First-principles data

An O vacancy in Nb3Sc11O24 in P1 (under growth conditions most conducive to the defect, on the 1a site at (0.47, 0.15, 0.01)) was studied in r2SCAN with HSE06 band edges (remark: further charges may be stable), where its E_form at the VBM (q = +2) equals -5.48 eV and its E_form at the VBM (q = +1) equals -1.64 eV.

A native Hf interstitial in Hf3O3N2 in Cm (optimal growth conditions for forming the defect) was studied in r2SCAN with HSE06 band edges, where its E_form at the VBM (q = -2) equals 11.95 eV.

N on Te's site in Cu3Ga3Te4Se2 in C2 (site 4c at 0.08 0.25 0.56, in the growth that favours it most) was studied in r2SCAN+rVV10 with HSE06 band edges, where its E_form at the VBM (q = 0) equals 2.43 eV and its E_form at the VBM (q = -1) equals 2.46 eV.

Within r2SCAN+rVV10 with HSE06 band edges, a Sb-on-Te substitution in rhombohedral germanium telluride (optimal growth conditions for forming the defect) is found to have an E_form at the VBM (q = 0) of 0.79 eV and an E_form at the VBM (q = -1) of 0.79 eV.

A F-on-O substitution in CaTe2O5 in P21/c (at (0.48, 0.61, 0.09), Wyckoff 4e, for the growth condition that minimizes the defect's E_f) was studied in r2SCAN with HSE06 band edges (remark: further charges may be stable), where its E_form at the VBM (q = +1) equals -1.64 eV, its E_form at the VBM (q = 0) equals 1.49 eV and its E_form at the VBM (q = -1) equals 4.45 eV.

Interstitial O in V2O5 in Pnma (in equilibrium with the phases into which the crystal would decompose) was studied in r2SCAN+rVV10 with HSE06 band edges, where its E_form at the VBM (q = +4) equals -3.28 eV, its E_form at the VBM (q = +3) equals -2.09 eV, its E_form at the VBM (q = +2) equals -2.58 eV, its E_form at the VBM (q = +1) equals -0.20 eV, its E_form at the VBM (q = 0) equals 1.91 eV and its E_form at the VBM (q = -1) equals 6.00 eV.

Within r2SCAN+rVV10 with HSE06 band edges, a Ta vacancy in PdTa2S6 in C2/m (optimal growth conditions for forming the defect) is found to have an E_form at the VBM (q = +3) of 3.31 eV, an E_form at the VBM (q = +2) of 3.30 eV, an E_form at the VBM (q = +1) of 2.88 eV, an E_form at the VBM (q = 0) of 3.01 eV, an E_form at the VBM (q = -1) of 3.15 eV and an E_form at the VBM (q = -2) of 4.12 eV.

Within r2SCAN with HSE06 band edges, a P vacancy in Cd2GeP4 in Pnma (4c position, (x, y, z) = (0.1, 0.25, 0.96), growth chemical potentials minimizing the defect's E_form) is found to have an E_form at the VBM (q = +1) of 0.94 eV, an E_form at the VBM (q = 0) of 1.53 eV, an E_form at the VBM (q = -1) of 2.20 eV, an E_form at the VBM (q = -2) of 3.22 eV and an E_form at the VBM (q = -3) of 4.54 eV.

Within r2SCAN with HSE06 band edges, a Dy-on-Na substitution in PbNaB5O9 in P21/c (optimal growth conditions for forming the defect) (remark: further charges may be stable) is found to have an E_form at the VBM (q = +2) of -4.66 eV, an E_form at the VBM (q = +1) of -0.11 eV and an E_form at the VBM (q = 0) of 4.70 eV.

A La-on-Ca substitution in walstromite (Ca2BaSi3O9) (2i site at (0.27, 0.22, 0.49), under the growth conditions most favorable for the defect) was studied in r2SCAN with HSE06 band edges (remark: further charges may be stable), where its E_form at the VBM (q = +1) equals -4.01 eV and its E_form at the VBM (q = -1) equals 7.59 eV.

Cl on Se's site in In3AsSe3 in Cm (site 2a at 0.18 0 0.09, in the growth that favours it most) was studied in r2SCAN+rVV10 with HSE06 band edges, where its E_form at the VBM (q = +1) equals -0.36 eV, its E_form at the VBM (q = 0) equals 0.53 eV and its E_form at the VBM (q = -1) equals 1.69 eV.

Within r2SCAN with HSE06 band edges, Sb on the La site in LaBa2SbO6 in R-3 (optimal growth conditions for forming the defect) is found to have an E_form at the VBM (q = -4) of 18.25 eV.

A Ta vacancy in TaBa3NaO6 in R-3c (optimal growth conditions for forming the defect) was studied in r2SCAN with HSE06 band edges (remark: further charges may be stable), where its E_form at the VBM (q = -4) equals 12.29 eV and its E_form at the VBM (q = -5) equals 14.67 eV.

A N-on-Se substitution in AgRbSe4 in P212121 (under growth conditions most conducive to the defect, on the 4a site at (0.14, 0.36, 0.82)) was studied in r2SCAN+rVV10 with HSE06 band edges, where its E_form at the VBM (q = +1) equals 2.91 eV, its E_form at the VBM (q = 0) equals 3.27 eV and its E_form at the VBM (q = -1) equals 4.39 eV.

The H interstitial in SnBaS3 in Pnma (optimal growth conditions for forming the defect) was studied in r2SCAN+rVV10 with HSE06 band edges (remark: further charges may be stable), where its E_form at the VBM (q = +1) equals -0.20 eV and its E_form at the VBM (q = -1) equals 3.16 eV.

A Ni-on-Mg substitution in Al2MgSiN4 in I-42m (optimal growth conditions for forming the defect) was studied in r2SCAN with HSE06 band edges, where its E_form at the VBM (q = +2) equals -0.43 eV, its E_form at the VBM (q = +1) equals -0.34 eV, its E_form at the VBM (q = 0) equals 1.20 eV, its E_form at the VBM (q = -1) equals 4.80 eV and its E_form at the VBM (q = -2) equals 9.84 eV.